First-principles data

| formula | space group | theory | remark | largest atomic magnetic moment [μB] | μ_0M_s [T] | energy of the lowest non-ferromagnetic order relative to the ferromagnetic state [meV per magnetic atom] |
|---|---|---|---|---|---|---|
| GaCrMoTe4 | R3m, #160 | DFT (r2SCAN) | the magnetic order is undecided | 3.20 | 0.19 | 0.0 |